First-principles data

Crystal; Space group; Case; Functional; Result
Al5W; P6322; for T = 300 K; r2SCAN; "frequency below which heat is carried (50%) 87 cm-1; frequency below which heat is carried (90%) 272 cm-1"
Nb5Cu4Si4; I4/m; -; r2SCAN; "shear modulus 108 GPa; Young's modulus 274 GPa; Poisson ratio 0.27; density 7.42 g/cm³; hydrostatic bulk modulus 194 GPa; universal anisotropy index 0.20"